DFT results

With PET-OMat-S (machine-learned potential), we obtain for FeRh2In (space group P4/mmm) (P4/mmm order with 67% unlike pairs) a volume of 15.3 Å³ per atom.
Calculations on Ta on Ge's site in Ge4Se3S (space group P-1) (site 2i at 0.24 0.62 0.62, in the growth that favours it most) with r²SCAN+rVV10 with HSE06 band edges yield a formation energy with Fermi level in mid gap of 3.15 eV.
With r2SCAN, we obtain for TcLi$_{2}$Na$_{2}$O$_{4}$ (space group C2/m, No. 12) a mean Bader charge (Na) of 0.86 e, a mean Bader charge (Li) of 0.88 e, a mean Bader charge (Tc) of 2.00 e and a mean Bader charge (O) of -1.37 e.
Calculations on AlSc$_{2}$CaO (space group P4/mmm, No. 123) with r2SCAN yield an electrons per atom (filled shells, Sc 3d) of 1.8, a band centre from the Fermi level (filled shells, Sc 3d) of -2.01 eV, an electrons per atom (filled shells, Al 3p) of 3.1, a band centre from the Fermi level (filled shells, Al 3p) of -1.85 eV, an electrons per atom (filled shells, O 2p) of 5.1 and a band centre from the Fermi level (filled shells, O 2p) of -6.52 eV.
Calculations on the (100) surface of TlHF2 (space group I4/mcm) (8.8 Å film) with HSE06 yield a computed band gap of 4.95 eV.
Calculations on a K-on-Ba substitution (K$_{\mathrm{Ba}}$) in BaB$_{2}$Se$_{4}$ (space group Cccm, No. 66) with r²SCAN+rVV10 with HSE06 band edges (remark: further charges may be stable) yield a unpaired electrons (charge 0) of 1 and a unpaired electrons (charge -1) of 0.00.
With r2SCAN, we obtain for K3NO4 (space group Pnma) a highest polar longitudinal frequency of 972 cm-1.
Calculations on orthorhombic CsPbBr$_{3}$ (010) covered by rhombohedral RbTmO$_{2}$ (10$\bar{1}$4) with r²SCAN+rVV10 yield a work of separation of 0.645 J/m², a shortest distance across of 2.24 Å and an interface dipole of -1.84 eV.
With r2SCAN, we obtain for the (010) surface plane of ReTaB (space group Ima2, No. 46) a surface energy of 3.21 J/m².
Calculations on Ag$_{8}$SiS$_{6}$ (space group Pmn2$_{1}$, No. 31) with r2SCAN yield an energy above hull of 0.0 meV/atom, a cohesive energy of 3.32 eV/atom and a density of 6.04 g/cm³. Measurements on Ag8SiS6 (Pna21) find a density of 5.99 g/cm³ (298 K, directly measured, below X-ray density).
Calculations on ordered InSe$_{0.5}$S$_{0.5}$ (space group R3m, No. 160) with r2SCAN yield a volume of 24.9 Å³ per atom.
With r²SCAN+rVV10, we obtain for HgCs$_{6}$Br$_{5}$ (space group C2/m, No. 12) an electron density of states mass of 2.5 m_e, an effective density of conduction states at 300 K of 1e+20 per cm³, a distance to the next conduction band of its spin of 0.00 eV, a hole mass of 13 m_e, a hole density of states mass of 8.1 m_e and an effective density of valence states at 300 K of 5.8e+20 per cm³.